DFT results

Q: What does r2SCAN give for TlScS2 in R-3m?
A: The valence-band hole effective mass within the ab plane is 0.80 mₑ and the m*h,∥c is 0.17 mₑ.

Q: What does r2SCAN give for strontium palladium silicide (Sr₂Pd₃Si₅) in #72?
A: The volume-normalized absorption cross section of a small nanosphere in water (400–700 nm) is 23 μm²/μm³ and the volume-normalized absorption cross section of a small nanosphere in water (700–1350 nm) is 6.5 μm²/μm³.

Q: What does r2SCAN give for palladium chromium oxide (PdCrO₄) in #15?
A: The effective electron mass at 7° to the [101] direction is 3.6 mₑ, the effective electron mass at 7° to the [101̄] direction is 4.3 mₑ and the conduction-band effective mass along b is 6.0 mₑ.

Task: estimate the r2SCAN result for ScMg₂Rh₄In intermetallic in #123.
Answer: EFG tensor eigenvalue Vzz for Sc 0.53 ×10²¹ V/m², asymmetry parameter of the electric field gradient at Sc 0.00, size of the Sc NMR quadrupolar coupling CQ 2.84 MHz, maximum scandium nuclear quadrupole resonance (NQR) frequency 0.609 MHz, EFG tensor eigenvalue Vzz for Rh 2.66 ×10²¹ V/m² and asymmetry parameter of the electric field gradient at Rh 0.84

Q: What does r2SCAN with HSE06 band edges give for Al on Ge's site in CaMg3GeN4 in Cm?
A: The charge-state transition level (-/0) referenced to the VBM is 0.09 eV and the charge-state transition level (-/0) under the CBM is 2.24 eV.

Task: estimate the r2SCAN+rVV10 result for amorphous zirconium hafnium tantalum oxide (Zr₀.₆₇Hf₀.₂₅Ta₀.₀₈O₂.₀₄) (remark: a learned potential made the glass).
Answer: dielectric constant (electronic part) 4.69 and static dielectric constant 24.3

Q: What does r2SCAN give for Sc₆Co₅Ga intermetallic in #71?
A: The volume magnetization μ0M is 0.17 T and the spin polarisation at the Fermi level is 19 %.

Q: What does a dielectric-dependent hybrid + SOC give for CaSn0.75Ge0.25O3/PbTiO3 on CaTiO3(001)?
A: The VBM of CaSn₀.₇₅Ge₀.₂₅O₃ relative to PbTiO₃ is -2.12 eV, the calculated band gap of CaSn₀.₇₅Ge₀.₂₅O₃ is 5.07 eV and the calculated band gap of PbTiO₃ is 2.16 eV.

Q: What does r2SCAN give for Sc8Co2Ru in C2/m?
A: The number of 3d electrons per scandium atom in filled states is 1.9, the scandium 3d band centre (filled states only, Fermi level at zero) is -1.42 eV, the number of 3d electrons per cobalt atom in filled states is 8.0, the cobalt 3d band centre (filled states only, Fermi level at zero) is -1.49 eV, the number of 4d electrons per ruthenium atom in filled states is 7.6 and the ruthenium 4d band centre (filled states only, Fermi level at zero) is -2.13 eV.

Q: What does r2SCAN+U shifted to the HSE06 gap give for CaMn(SeO₄)₂ in #119?
A: The photon energy at which the direct absorption coefficient reaches 1 μm⁻¹ is 5.65 eV, the calculated onset–gap separation (E_onset − E_gap) is 0.70 eV, the photon energy at which the direct absorption coefficient reaches 10 μm⁻¹ is 6.18 eV, the direct-transition absorption coefficient α(589 nm) is 0.00 per μm and the photovoltaic efficiency limit of a 0.5 μm film from direct optical transitions is 0.0 %.

Q: What does r2SCAN give for titanium ruthenium oxide (Ti₂RuO₆) in #136?
A: The magnetic moment is 0.00 Bohr magnetons per atom.

Task: estimate the r2SCAN+rVV10 with HSE06 band edges result for the orthorhombic perovskite BaTiO₃(100)/SrS₂(112) interface.
Answer: VBM of BaTiO₃ relative to SrS₂ -3.12 eV and CBM of BaTiO₃ relative to SrS₂ -1.98 eV

Q: What does r2SCAN with HSE06 band edges give for arsenic on the germanium site in Ge(SeO₃)₂ in #205?
A: The emission FWHM at 300 K for hole capture in charge state -1 is 0.69 eV.

Q: What does r2SCAN+rVV10 give for CaSbS2I in C2/m?
A: The hull distance is 25 meV per atom, the cohesive energy is 3.72 eV per atom, the density is 4.14 g cm⁻³ and the spin-orbit-corrected formation energy per atom is -1.186 eV per atom.

Q: What does Meep, on r2SCAN give for Ti6Sn2As in P-62m?
A: The 365 nm extinction ratio as a wire-grid polarizer is 23.1 dB and the WGP transmittance at 365 nm is 65 %.

Task: estimate the r2SCAN+U result for barium nickel fluoride (BaNiF₆) in #166.
Answer: splitting of the top two valence bands 0.00 eV

Task: estimate the r2SCAN result for SrHfTeO₆ in #163 (at 300 K).
Answer: median vg (heat carriers, highest-κ direction) 2.1 km/s and median lifetime of the phonons responsible for heat conduction along the easiest heat-flow direction 12 ps

Q: What does PBEsol give for strontium on the yttrium site in B1 YN (1 in 27)?
A: The calculated HOMO-LUMO gap is 0.000 eV.

Task: estimate the HSE06 result for As₅AlN₃P₃ in #156.
Answer: calculated electronic band gap 0.00 eV

Task: estimate the r2SCAN result for the (112) surface plane of magnesium platinum germanide (MgPt₅Ge) in #123 (2 Pt termination above MgPtGe).
Answer: vertical relaxation of surface platinum (negative towards the centre of the slab) -0.08 Å

Q: What does r2SCAN give for LiHfO(PO₄) in #15?
A: The electron effective mass for density of states calculations is 1.7 mₑ, the 300 K effective density of conduction-band states NC is 5.6e+19 cm^-3, the splitting between the lowest and second-lowest conduction bands is 0.24 eV, the hole effective mass is 0.83 mₑ, the effective hole mass for density of states calculations is 8.8 mₑ and the Nv at 300 K is 6.6e+20 cm^-3.

Task: estimate the r2SCAN+rVV10 with HSE06 band edges result for fluorine on the selenium site in Cd₄TeSe₃ in #215.
Answer: charge-state transition level (-/+) referenced to the VBM 1.28 eV and charge-state transition level (-/+) under the CBM 0.12 eV

Q: What does r2SCAN give for vanadium molybdenum germanide (V₈MoGe) in #10?
A: The density is 7.05 g cm⁻³, the ΔE vs. competing phases is 57 meV per atom, the cohesive energy is 4.82 eV per atom and the total DOS at the Fermi energy is 1.08 per eV per atom.

Q: What does r2SCAN give for rubidium gold oxide (RbAuO) in #139?
A: The volume is 24.1 Å³ per atom.

Task: estimate the r2SCAN result for Sc₂HfRu₃ intermetallic in #123.
Answer: N_3d(EF) of Sc in states/(eV·Sc atom) 0.36, N_5d(EF) of Hf in states/(eV·Hf atom) 0.42 and N_4d(EF) of Ru in states/(eV·Ru atom) 0.41

Q: What does r2SCAN with HSE06 band edges give for tungsten on the zinc site in strontium zinc tungsten oxide (Sr₂ZnWO₆) in #14 (remark: further charges may be stable; The perfect crystal gains by a distortion that a defect or a carrier set off in another calculation, so it is probably unstable at 0 K, and these numbers are for the undistorted form)?
A: The unpaired-spin count for q = +4 is 0.00, the unpaired-spin count for q = +1 is 3, the unpaired-spin count for q = 0 is 2, the unpaired-spin count for q = -1 is 1 and the unpaired-spin count for q = -2 is 0.00.

Q: What does r2SCAN give for strontium palladium titanium oxide (Sr₂PdTiO₆) in #87?
A: The density is 5.90 g cm⁻³.

Q: What does r2SCAN+rVV10 give for indium aluminum arsenide (In₂AlAs₃) in #119 (at 600 K)?
A: The κ_lat is 7.6 W/(m K), the isotopically pure lattice thermal conductivity is 7.6 W/(m K), the κ_lat (grain size 100 nm) is 3.7 W/(m K), the phononic thermal diffusivity is 4.9 mm²/s, the CV is 1.55 MJ/(m³ K) and the heat-capacity-weighted relative anharmonic linewidth (% of phonon frequency) is 1.6.

Task: estimate the PBEsol result for In₃P₂As in #9.
Answer: compression modulus 64 GPa

Task: estimate the r2SCAN+rVV10 result for the (001) surface plane of C₇H₆NNaO₃S₂ in #19 (H termination above CH).
Answer: surface energy γ 0.10 J/m2

Q: What does r2SCAN give for Sc₄PdZn₂Ga intermetallic in #166?
A: The EFG tensor eigenvalue Vzz for Pd is 0.89 ×10²¹ V/m², the asymmetry parameter of the electric field gradient at Pd is 0.00, the size of the Pd NMR quadrupolar coupling CQ is 14.2 MHz, the maximum palladium nuclear quadrupole resonance (NQR) frequency is 4.26 MHz, the EFG tensor eigenvalue Vzz for Zn is 0.63 ×10²¹ V/m² and the asymmetry parameter of the electric field gradient at Zn is 0.00.

Task: estimate the r2SCAN result for Co₃RuGa₄ intermetallic in #47.
Answer: d ln M/d ln V 4.41 and bulk modulus B 178 GPa